1. (011)-oriented Hf12O23 surface [P1]: r²SCAN surface energy γ 1.39 J/m^2
2. matsubaraite (O22Si4Sr4Ti5) [C2/m], (31-3)-oriented surface: r²SCAN surface energy γ 1.17 J/m^2
3. MgIn2S4 [Imma], (011) surface: LDA (remark: may be polar) surface energy γ 1.05 J/m^2
4. (011)-oriented Ba2Se4Si surface [P21/m], Ba termination above 2 Se: r²SCAN+rVV10 surface energy γ 0.41 J/m^2
5. (21-31)-oriented TeZr surface [P-6m2]: r²SCAN+rVV10 surface energy γ 1.19 J/m^2
6. (112)-oriented B2CRh2Tb surface [I4/mmm], B termination above TbRh2C: r²SCAN surface energy γ 1.72 J/m^2
7. (10-11)-oriented Laves phase Cu3Mg2Si surface, a half-occupied layer of Si termination above MgCu: r²SCAN surface energy γ 1.51 J/m^2
8. FeGa2Ge [P42nm], (111) surface, no spin: r²SCAN (remark: may be polar) surface energy γ 0.96 J/m^2
9. (001)-oriented CrLaS3 surface [Pnma], 13.0 Å thick film: GGA-PBEsol surface energy γ 0.87 J/m^2
10. MgB [Cmcm], (130) surface: r²SCAN surface energy γ 0.90 J/m^2
11. (211)-oriented Ba2KNb2O12PbTi2 surface [P-4m2]: r²SCAN (remark: perhaps lowered by a distortion) surface energy γ 1.08 J/m^2
12. (100)-oriented La2O4SeSi surface [Pbcm]: r²SCAN surface energy γ 0.68 J/m^2
13. (0001)-oriented In3S6Sc surface [R3]: r²SCAN surface energy γ 0.27 J/m^2
14. (031)-oriented CsO6SbTe surface [Imma]: r²SCAN (remark: may be polar) surface energy γ 1.27 J/m^2
15. (211)-oriented As4CdIn2Sn surface [I-42m]: r²SCAN surface energy γ 0.64 J/m^2
16. Mn2FeGa [P4/mmm], (100) surface: r²SCAN surface energy γ 1.74 J/m^2
17. (11-20)-oriented Li2N2U surface [P-3m1], 8.6 Å thick film: LDA (remark: doubtful: it includes the strain energy of another functional's geometry) surface energy γ 1.53 J/m^2
18. Ti4Cd3 [I4/mmm], (103) surface: r²SCAN surface energy γ 1.63 J/m^2
19. (11-1)-oriented AsFe4Ge3 surface [Pm]: r²SCAN surface energy γ 1.29 J/m^2
20. (01-11)-oriented K2O2Y surface [P-3m1]: r²SCAN surface energy γ 0.25 J/m^2
21. (0001)-oriented ordered Sc1.5Al0.5N surface [P63/mmc]: r²SCAN surface energy γ 1.84 J/m^2
22. Cu3AsTe4 [I-42m], (213) surface: r²SCAN surface energy γ 0.34 J/m^2
23. (100)-oriented ordered Mg0.5Zn0.5S surface [P-4m2]: r²SCAN+rVV10 surface energy γ 0.72 J/m^2
24. (010)-oriented HOSeY surface [P21/m], 9.9 Å thick film: r²SCAN+D3(BJ) surface energy γ 0.86 J/m^2